Computed values

r²SCAN run on tetragonal Sc6Sn2CN [P4/mmm] finished: highest nuclear quadrupole resonance frequency of nitrogen = 0.061 MHz
WC run on orthorhombic PtCo5Al6 [Cmmm] finished: density of electronic states g(E) within roughly 0.4 eV on either side of the Fermi level = 0.495 states/eV per atom, spin polarization around the Fermi energy = 23.17 %, maximum local spin moment = 0.346 μB
r2SCAN + spin-orbit coupling run on orthorhombic GeSbS [Pnna], electrons in the conduction band finished: thermopower at 300 K for a doping level of 1e+18 cm⁻³ = -533 μV/K, thermopower at 300 K for a doping level of 1e+19 cm⁻³ = -338 μV/K, thermopower at 300 K for a doping level of 1e+20 cm⁻³ = -164 μV/K, thermopower at 300 K for a doping level of 1e+21 cm⁻³ = -52 μV/K
r²SCAN run on trigonal V4Au2CN [P-3m1] finished: vanadium 3d density of states at the Fermi energy per eV per vanadium atom = 0.92, gold 5d density of states at the Fermi energy per eV per gold atom = 0.20, carbon 2p density of states at the Fermi energy per eV per carbon atom = 0.048, nitrogen 2p density of states at the Fermi energy per eV per nitrogen atom = 0.083
r²SCAN run on tetragonal PtCrSnO6 [P42nm] finished: average net Bader charge per Pt atom = 1.76 e, average net Bader charge per Cr atom = 2.07 e, average net Bader charge per Sn atom = 2.62 e, average net Bader charge per O atom = -1.07 e
r2SCAN + spin-orbit coupling run on tetragonal Ag2CdO4 [I41/amd] (remark: The undoped crystal's own electrons and holes change the coefficient by 10 μV/K or more up to 10¹⁸ per cm³ at 600 K and up to 10²⁰ at 900 K, and the second set's often at heavier doping and lower temperature too. Those values, of which some even have their sign reversed, hang on the gap, and on giving electrons and holes the same relaxation time. r2SCAN usually makes a gap too narrow. HSE06 gives these bands a gap of 1.99 eV) finished: number density of carriers of each sign without doping at 600 K = 2.9e+17 cm^-3, number density of carriers of each sign without doping at 900 K = 7.1e+18 cm^-3
r²SCAN run on orthorhombic HfCrSi [Pnma] (remark: metallic, and in good metals electrons carry most of the heat) finished: bulk/shear modulus ratio = 1.38, longitudinal acoustic velocity = 5.40 km s⁻¹, shear-wave speed c_s = 3.28 km s⁻¹, average sound velocity = 3.62 km s⁻¹, Debye temperature = 429 K, amorphous limit of the lattice thermal conductivity = 1.1 W m⁻¹ K⁻¹
r²SCAN run on orthorhombic HoMn2PN [Cmcm] finished: ρ = 7.72 g cm⁻³, ΔE vs. competing phases = 15 meV/atom, D(E_F) = 0.42 per eV per atom
r2SCAN+rVV10 run on a-S0.58Se0.24Ge0.18 (remark: a learned potential made the glass; this method failed its lab check; its conductivities tend to be low) finished: Allen–Feldman thermal conductivity κ_AF at 300 K = 0.144 W m⁻¹ K⁻¹, α(300 K) = 0.109 mm²/s
r²SCAN run on tetragonal TlCu2S2 [I4/mmm], (103)-oriented surface, outermost layer Cu, subsurface S finished: direction-averaged surface stress (tensile positive) = 0.0 N/m
r²SCAN run on tetragonal Hf5MnFe4 [P4/mmm] finished: hafnium 5d density of states at the Fermi energy per eV per hafnium atom = 0.43, manganese 3d density of states at the Fermi energy per eV per manganese atom = 1.04, iron 3d density of states at the Fermi energy per eV per iron atom = 0.35
r²SCAN run on rhombohedral Ba2Cu6GaAl [R-3m] finished: barium 5d density of states at the Fermi energy per eV per barium atom = 0.66, copper 3d density of states at the Fermi energy per eV per copper atom = 0.10, gallium 4s density of states at the Fermi energy per eV per gallium atom = 0.046, gallium 4p density of states at the Fermi energy per eV per gallium atom = 0.86, aluminum 3p density of states at the Fermi energy per eV per aluminum atom = 0.73
r²SCAN run on tetragonal B2AsP [P-4m2], neutral V(B) center, 32-atom cell, from the pure elements finished: formation enthalpy = 3.41 eV
r²SCAN run on orthorhombic Zr2Cr3Fe [Amm2] finished: product of resistivity and electron mean free path along the least favourable axis = 31.7 ×10⁻¹⁶ Ω m², current spin polarization = 12 %
r2SCAN+U shifted to the HSE06 gap run on BaNdFe2O5 [P4/mmm] finished: refractive index at 589 nm (E ⊥ c) = 2.39, refractive index n_c at 589 nm = 0.76
r2SCAN+rVV10 run on Tl(0001)–WB(110) interface finished: work of interfacial separation per unit area = 1.47 J/m², min(W_sep, 2γ_metal) = 0.94 J/m², Young contact angle θ_Y = 0 deg, interface distance d_int = 2.30 Å
r²SCAN run on tetragonal HfPt6Ga [P4/mmm] finished: shear modulus = 86.7 GPa, Young's modulus of elasticity = 232 GPa, transverse contraction ratio = 0.34, ρ = 19 g cm⁻³, B = 241 GPa, Ranganathan–Ostoja-Starzewski anisotropy index = 0.30
r²SCAN run on tetragonal FeCuAl2 [P4/mmm] finished: volume per atom = 12.4 Å³ per atom
r2SCAN+rVV10 run on triclinic C15H15NO4 [P-1] finished: N 2p orbital occupancy per atom = 3.6, nitrogen 2p band centre (filled states only, valence band top at zero) = -4.45 eV
r²SCAN run on Ca2SnO4 [Pbam], (010) surface finished: γ_surf = 1.44 J/m²
r2SCAN+rVV10 run on orthorhombic Y5Sn2Sb2 [Cmce] finished: volume per atom = 28.1 Å³ per atom
r²SCAN run on Co3Ni3Cu [P2/m] finished: E_f = 0.00 eV/atom
r2SCAN+U run on triclinic InTiF6 [P-1] finished: theoretical bandgap = 1.81 eV
r²SCAN run on monoclinic Dy2CuB8O16 [P21/c], at 600 K finished: phonon thermal conductivity along the a axis = 4.1 W m⁻¹ K⁻¹, lattice thermal conductivity along the b axis = 2.3 W m⁻¹ K⁻¹, lattice part of the thermal conductivity along c = 1.7 W m⁻¹ K⁻¹
r2SCAN + spin-orbit coupling run on tetragonal In2GeSe [I-42d], electrons in the conduction band (remark: The undoped crystal's own electrons and holes change the coefficient by 10 μV/K or more up to 10¹⁸ per cm³ at 600 K and up to 10¹⁸ at 900 K, and the second set's often at heavier doping and lower temperature too. Those values hang on the gap, and on giving electrons and holes the same relaxation time. r2SCAN usually makes a gap too narrow. HSE06 gives these bands a gap of 0.43 eV) finished: peak τ-scaled power factor σS²/τ at 600 K under the constraint abs(S) ≥ 100 μV K⁻¹ = 1.5 ×10¹⁰ W/(m K² s), peak τ-scaled power factor σS²/τ at 900 K under the constraint abs(S) ≥ 100 μV K⁻¹ = 2.7 ×10¹⁰ W/(m K² s)
r2SCAN+rVV10 run on monoclinic Y6Te2S [C2/m] (remark: metallic, and in good metals electrons carry most of the heat) finished: bulk/shear modulus ratio = 1.79, longitudinal acoustic velocity = 4.49 km s⁻¹, shear-wave speed c_s = 2.54 km s⁻¹, average sound velocity = 2.83 km s⁻¹, Debye temperature = 280 K, amorphous limit of the lattice thermal conductivity = 0.59 W m⁻¹ K⁻¹
r²SCAN run on hexagonal V3GaC2 [P63/mmc] finished: bare Drude plasma energy = 3.54 eV, minimum Drude plasma frequency over polarization directions = 1.88 eV, lowest plasmon energy = 13.34 eV, α_s (opaque sample) = 46 %, luminous transmittance T_lum for a 10 nm thin film = 25 %, spectral width of the indefinite-permittivity range = 0.00 eV
PET-OMAD-S (machine-learned potential) run on Ti2WAl9 [Fmmm] finished: Voigt–Reuss–Hill shear modulus = 88.87 GPa, VRH-averaged elastic modulus E = 212.2 GPa, max. Γ phonon freq. (computed cell) = 380.7 cm-1, alloy formation enthalpy from the I4/mmm parent compounds TiAl3 and WAl3 = -17.11 meV/atom, Hill-averaged Poisson ratio = 0.194, longitudinal sound velocity v_l (polycrystalline) = 7.014 km s⁻¹
HSE run on tetragonal Nb2IrRh [P4/mmm] finished: elastic stiffness constant C33 = 456.9 GPa, elastic stiffness constant C44 = 122.4 GPa, Hill-averaged Poisson ratio = 0.335
r2SCAN+rVV10 run on rhombohedral Cs3PbCe3Te8 [R-3m] finished: current spin polarization = 52 %
the study of adsorption in HSE06 (starting from r2SCAN's structures) run on orthorhombic Mo3B [Cmcm], (010)-oriented surface finished: adsorption energy E_ads of H at the HSE06 level = -1.298 eV
r²SCAN run on chalcopyrite-type CuPN2, +1.5% uniaxial strain along [110] finished: lowest optical-branch frequency at the BZ center (negative for an imaginary mode) = 113.7 cm-1, mean phonon thermal conductivity κ_ph at a temperature of 300 K = 13.59 W m⁻¹ K⁻¹, lattice thermal conductivity perpendicular to the c axis at 300 K = 13.00 W m⁻¹ K⁻¹, lattice contribution to the c-axis thermal conductivity at 300 K = 14.76 W m⁻¹ K⁻¹, isotopically pure lattice thermal conductivity κ_pure at 300 K, averaged over x, y and z = 13.63 W m⁻¹ K⁻¹